Simulation summary

We ran r²SCAN+U+rVV10 on Br6Ca2Mn (space group P-31m) and found that its magnetic moment is 0.0 μB/atom.
We ran r2SCAN on O12W3Y2 (space group P21/c) and found that its V/N is 17 Å^3/atom.